First-principles data

r2SCAN+rVV10 predicts that tetragonal La5AlSe4 (#87) (remark: metallic, and in good metals electrons carry most of the heat) has a bulk/shear modulus ratio of 1.87, a longitudinal wave velocity of 4.38 km/s, a transverse elastic wave velocity vt of 2.45 km/s, a Debye velocity of 2.73 km/s, a θD of 264 K and a glass limit of κ_lat of 0.54 W m⁻¹ K⁻¹. r2SCAN+U shifted to the HSE06 gap predicts that trigonal Al2MoF9 (#164) has a direct absorption edge (α = 1 μm⁻¹) of 4.89 eV, a calculated absorption onset relative to the band gap of 0.29 eV, a direct absorption edge (α = 10 μm⁻¹) of 7.93 eV, an α_dir(589 nm) of 0.00 per μm and a maximum theoretical PV efficiency for a 0.5-micrometer-thick absorber (direct absorption only) of 0.0 %. r²SCAN predicts that Ca3(BO3)P (P63/mmc) has a √⟨u_c²⟩ of O at 298 K of 0.108 Å and a u_rms of O perpendicular to c at 298 K of 0.082 Å. G0W0 with spin-orbit coupling gives trigonal RbSbTeO6 (#149) a calculated bandgap of 5.70 eV. GGA-PBEsol predicts that CaScGa (P4/nmm) has a V/N of 25.3 Å³ per atom. HSE predicts that the (110) surface of MgCo2S4 (Fd-3m) (ending in S over Co, from the bulk band edges) has a surface ionisation energy of 7.01 eV. r2SCAN+rVV10 gives Cs2AgScCl6 (Fm-3m) a hull distance of 0.0 meV atom⁻¹, an energy of cohesion of 3.86 eV per atom and a D_calc of 3.75 g/cc. r2SCAN+rVV10 gives monoclinic Sr3CaLa2Te6 (#12) an elastic stiffness C11 of 103 GPa, an elastic stiffness C12 of 13.1 GPa, an elastic stiffness C13 of 16.9 GPa, an elastic stiffness C22 of 77.7 GPa, an elastic stiffness C23 of 44.0 GPa and an elastic stiffness C33 of 73.4 GPa. r²SCAN predicts that orthorhombic NbRuPdCu (#47) (remark: without LO-TO splitting) has a highest-frequency Γ mode without LO–TO splitting of 229 1/cm. r²SCAN predicts that CaSnF6 (Fm-3m) has a bulk/shear modulus ratio of 2.50, a longitudinal wave velocity of 5.59 km/s, a transverse elastic wave velocity vt of 2.86 km/s, a Debye velocity of 3.20 km/s, a θD of 359 K and a glass limit of κ_lat of 0.89 W m⁻¹ K⁻¹. r²SCAN gives orthorhombic Sr2Pt3Zn5 (#72) a partial DOS of Sr 4d states at EF per eV and Sr atom of 0.53, a partial DOS of Pt 5d states at EF per eV and Pt atom of 0.21 and a partial DOS of Zn 3d states at EF per eV and Zn atom of 0.010. r²SCAN gives InGa2Sn3 (Pn-3m) a total DOS at the Fermi energy calculated with SOC of 0.49 per eV per atom. r²SCAN predicts that SrRhSi2 (P21/m) has a principal component of the electric field gradient at the strontium site of 0.64 ×10²¹ V/m², a quadrupole asymmetry parameter for strontium of 0.18, a Sr quadrupolar coupling constant CQ (absolute value) of 4.74 MHz, a highest nuclear quadrupole resonance frequency of strontium of 0.789 MHz, a principal component of the electric field gradient at the rhodium site of -5.90 ×10²¹ V/m² and a quadrupole asymmetry parameter for rhodium of 0.17. r²SCAN gives a (210)-oriented orthorhombic ZrCrP surface (#62) (P termination above Zr) an out-of-plane displacement of outer phosphorus atoms (positive away from the slab centre) of -0.02 Å. r2SCAN+D3(BJ) gives a S-on-O substitution (S_O) (site 3 of 3) in monoclinic Hf3VO8 (#12) (1 in 32) a net spin magnetization integrated over the cell of 4 μ_B and a max. atomic spin moment ms of 0.878 μ_B. r2SCAN+rVV10 predicts that the tin(100)/B-ended vanadium diboride (0001) (aluminium diboride type) interface has a W_sep of 1.71 J/m^2, a work of adhesion Wad (at most 2γ_metal) of 1.19 J/m^2, a θc of 0 ° and an interfacial separation of 2.41 Å. r²SCAN predicts that triclinic MgIn2Se2Te2 (#1) has an ε(0) of 9.7. r2SCAN+rVV10 predicts that chalcopyrite zinc silicon phosphide has a V/N of 18.8 Å³ per atom. r²SCAN gives rhombohedral Tm(HCO2)3 (thulium formate) (#160) (remark: signs depend on the cell's orientation) a lattice-mediated part of the Pockels coefficient r22 of -1.36 pm/V, a lattice-mediated part of the Pockels coefficient r51 of -1.30 pm/V, a lattice-mediated part of the Pockels coefficient r33 of 0.86 pm/V and a lattice-mediated part of the Pockels coefficient r13 of -0.78 pm/V. r2SCAN shifted to the HSE06 gap predicts that tetragonal KAlF4 (potassium tetrafluoroaluminate) (#127) has a direct absorption edge (α = 1 μm⁻¹) of 9.99 eV, a calculated absorption onset relative to the band gap of 0.45 eV, a direct absorption edge (α = 10 μm⁻¹) of 10.57 eV, an α_dir(589 nm) of 0.00 per μm and a maximum theoretical PV efficiency for a 0.5-micrometer-thick absorber (direct absorption only) of 0.0 %. Experimentally, BiSe (P-3m1) has a formation enthalpy of -44 kJ/mol (298.15 K, solution calorimetry). r2SCAN+rVV10 gives nevskite (bismuth monoselenide) a ΔHf of -0.36 eV per atom. r²SCAN predicts that Ca2IrZn (Amm2) has a bulk modulus B of 50 GPa. r²SCAN gives orthorhombic Ba2ZnF6 (#64) a mh* along c of 3.9 m₀ and a hole eff. mass (b direction) of 3.9 m₀. r2SCAN+rVV10 predicts that monoclinic Rb3Ac2US6 (#12) has a valence-band hole effective mass at an angle of 3° to a of 27 m₀ and a hole eff. mass (b direction) of 29 m₀. r²SCAN gives triclinic Mn2Fe5 (#2) a maximum magnetic moment on an individual atom of 3.58 μ_B, a magnetization of 1.73 T, a magnitude of the spin polarization at the Fermi level of 28 % and an energy of the lowest non-ferromagnetic order relative to the ferromagnetic state of -11 meV per magnetic atom. r2SCAN+rVV10 predicts that Y8PtTe4S3 (R-3m) has an absorption cross section per unit volume of a small sphere in water from 400 to 700 nm of 20 μm²/μm³ and an absorption cross section per unit volume of a small sphere in water from 700 to 1350 nm of 11 μm²/μm³. HSE predicts that trigonal LaIrNbO6 (#163) has a magnetization M of 0.11 μB per atom. r2SCAN+rVV10 predicts that Na3LaNd2Te6 (C2/m) (remark: 4f levels left out) has a hull distance of 0.0 meV atom⁻¹, a D_calc of 5.25 g/cc and a ΔHf (incl. SOC) of -1.588 eV per atom. r2SCAN + spin-orbit coupling gives hole transport in monoclinic Sc2OSe2 (#12) a peak thermoelectric power factor per relaxation time at 300 K of 7.3 ×10¹⁰ W/(m K² s), a peak thermoelectric power factor per relaxation time at 600 K of 22 ×10¹⁰ W/(m K² s) and a peak thermoelectric power factor per relaxation time at 900 K of 38 ×10¹⁰ W/(m K² s). r2SCAN+U shifted to the HSE06 gap gives monoclinic BaCaFe4O7 (#9) a calculated absorption onset relative to the band gap of 0.05 eV, an α_dir(589 nm) of 0.85 per μm and a maximum theoretical PV efficiency for a 0.5-micrometer-thick absorber (direct absorption only) of 18.6 %. HSE gives Sn2PbSi (P3m1) an electronic density of states near the Fermi level (within about 0.2 eV) of 0.104 states/eV per atom, a Hill shear modulus of 26.22 GPa, a Hill-averaged Young's modulus of 66.06 GPa, an elastic stiffness coefficient c11 of 81.03 GPa, an elastic stiffness coefficient c12 of 30.25 GPa and an elastic stiffness coefficient c13 of 22.40 GPa. r2SCAN+rVV10 predicts that IrI2F2 (Cmmm) has a ΔHf of -0.96 eV per atom.